crystal, functional, work of separation per unit area [J/m²], minimum distance across the interface d_min [Å], interface dipole barrier [eV]
tetragonal Si3Ge(210) [diamond structure (310)]/orthorhombic SiSe2(110), r²SCAN+rVV10, 0.16, 2.54, 0.78